DFT results

compound & space group & theory & unit cell volume [Å³] & number of formula units Z \\
\hline
GaSe & I4/mcm & MACE-MPA-0 (machine-learned potential) & 388.9 & 8 \\